DFT results

- half-Heusler MnPtSn (F-43m): optB88-vdW volume of the unit cell (Z = 4) 239.3 Å³, volume per atom 19.94 Å³
- RhV (P4/mmm): HISS+SOC cell volume (2 atoms) 26.17 Å³
- Sr3SiO (Pnma): PBEsol unit cell volume 501.0 Å³, number of formula units Z 4, volume per atom 25.05 Å³
- Rb3AcBr6 (P21/c): r²SCAN+rVV10 unit cell volume (20 atoms) 815.4 Å³, volume per atom 40.77 Å³
- zinc-blende ZnO: PBEsol unit-cell volume (8 atoms) 93.74 Å³
- beta-SnF2 (P212121): PET-OMat-S (machine-learned potential) unit cell volume 232.9 Å³, number of formula units Z 4
- Ti10O13N3 (Cmcm): r2SCAN unit cell volume 1159 Å³, number of formula units Z 4
- anti-NiAs-type niobium(III) nitride: PET-OMAD-S (machine-learned potential) conventional cell volume 41.80 Å³, number of formula units Z 2
- AuBaH2 (P2_1/c): r2SCAN cell volume 297.0 Å³, number of atoms in the cell 16, volume per atom 18.56 Å³
- GaAg2Sr2 (C2/c): PET-OMAD-S (machine-learned potential) unit cell volume 513.1 Å³, number of formula units Z 4
- Rb2ZnSn (Cmcm): r2SCAN cell volume V 633.0 Å³, number of atoms in the cell 16, volume per atom 39.56 Å³
- MgCrSiO4 (Imma): r²SCAN+U unit cell volume 278.6 Å³, number of formula units Z 4, volume per atom 9.950 Å³
- ZrHfFeLiO6 (R3): r²SCAN+rVV10 conventional cell volume (hexagonal axes, Z = 3) 339.7 Å³
- PtTi4 (R-3m): r2SCAN cell volume V (hexagonal axes) 241.0 Å³, number of formula units Z 3
- HgCd3S2Se2 (Pmm2): PET-OMat-S (machine-learned potential) cell volume V 225.5 Å³, number of formula units Z 1
- ReRb2CsO4 (P-42_1m): LDA unit-cell volume 324.8 Å³, number of atoms in the cell 16
- D022 Pd3Ta: PET-MAD (a learned potential that was trained on r²SCAN), at its own relaxed structure and not DFT's conventional cell volume 121.4 Å³, number of formula units Z 2
- PdTa (P4/nmm): PBEsol cell volume 64.44 Å³, number of formula units Z 2
- InRuMg2 (Imm2): PBEsol conventional cell volume 138.2 Å³, number of atoms in the cell 8, volume per atom 17.28 Å³
- SnZnY2N4 (Pm): PBEsol unit cell volume 124.4 Å³, number of formula units Z 1
- MgTa2O5 (Cmc21): r2SCAN unit-cell volume (Z = 8) 718.7 Å³
- Pb3Ca2O8 (C2/m): SevenNet-0 (machine-learned potential) cell volume (Z = 2) 413.5 Å³, volume per atom 15.90 Å³
- delta-Ni2Al3 (P-3m1): SevenNet-0 (machine-learned potential) volume of the unit cell (Z = 1) 68.89 Å³
- In3PTe3 (Pmn2_1): r²SCAN+rVV10 cell volume V (Z = 2) 457.2 Å³